Computed values

Q: What does r2SCAN+rVV10 give for C$_{15}$H$_9$F$_5$N$_2$O (space group No. 2)?
A: The energy above hull (E$_{hull}$) is 407 meV per atom, the crystal binding energy relative to isolated atoms is 5.10 eV per atom and the theoretical density is 1.76 g cm⁻³.

Task: estimate the r2SCAN+rVV10 result for a-As$_{12}$Se$_{40}$S$_{48}$ (remark: a learned potential made the glass).
Answer: density (d) 3.238 g cm⁻³, Young modulus 10.682 GPa, ⟨CN⟩ 2.123, mean bond distance 2.250 angstrom and formation energy E$_f$ 0.069 eV per atom

Q: What does r²SCAN give for Mn$_7$Pd$_9$ (space group No. 139) (evaluated at temperature T = 600 K)?
A: The upper cut-off frequency enclosing 50% of the integrated spectral thermal conductivity κ(ω) for 100 nm grains is 76 cm⁻¹ and the upper cut-off frequency enclosing 90% of the integrated spectral thermal conductivity κ(ω) for 100 nm grains is 142 cm⁻¹.

Task: estimate the r2SCAN+rVV10 result for Sn$_2$TeSe (space group No. 166).
Answer: intensity reflection coefficient at 450 nm 69 %, intensity reflection coefficient at 550 nm 67 %, intensity reflection coefficient at 633 nm 72 % and intensity reflection coefficient at 650 nm 71 %

Q: What does r²SCAN give for Rb3NaW2O8 (space group P-3m1)?
A: The shear modulus of elasticity is 16.3 GPa, the Young modulus is 41.3 GPa, the ν is 0.26, the theoretical density is 4.98 g cm⁻³, the B is 29.0 GPa and the universal elastic anisotropy index is 0.93.

Q: What does r²SCAN give for Hf4SnC3 (space group P63/mmc)?
A: The incompressibility is 184 GPa.

Q: What does r²SCAN give for TaRuCo (space group P63/mmc) (+3% uniaxial strain along [0001], other dimensions held)?
A: The wavenumber of the lowest-lying optical phonon at the Brillouin zone centre (negative if imaginary) is 90.37 cm⁻¹.

Q: What does r2SCAN with HSE06 band edges give for a germanium antisite on the tin site in Mg$_2$SnGeN$_4$ (space group No. 31) (reservoirs: phases into which the host would decompose)?
A: The E$_{form}$ at the VBM (q = 0) is 0.38 eV.